Q: What does r²SCAN give for Ba3Y2O5Cl2 (space group I4/mmm)?
A: The electron effective mass mn* (density of states) is 0.65 m₀, the electron effective density of states (Nc) at 300 K is 1.3e+19 per cm³, the gap to the next-higher conduction band is 0.33 eV, the hole eff. mass is 1.7 m₀, the DOS effective mass m*_DOS (holes) is 4.8 m₀ and the effective valence band density of states (300 K) is 2.6e+20 per cm³.